Compound	Symmetry	Theory	Result
GaFeNiO4	P4122	r2SCAN+U shifted to the HSE06 gap	n(0) 2.06; ε_∞ 4.26; RI at 589 nm 2.13; long-wavelength birefringence 0.016; double refraction for 589 nm light 0.022; Abbe coefficient 20
Tl2PbCu(NO2)6	Fmmm	HSE06	magnitude of the largest Cu magnetic moment within atomic spheres 0.66 μ_B